DFT results

compound	space group	functional	remark	E$_{form}$ [eV/atom]
NaBaMg$_2$Cl$_7$	Imma	r²SCAN+rVV10	-	-2.4
Fe$_3$RhPd$_2$	Cmmm	DFT (r2SCAN)	-	-0.1
Ca$_8$Zn$_2$Sn	Imm2	DFT (r2SCAN)	-	-0.3
Ag$_2$Te$_3$	R$\bar{3}$m	PET-MAD-S 1.6 (machine-learned potential)	doubtful: it includes the strain energy of another functional's geometry	0.0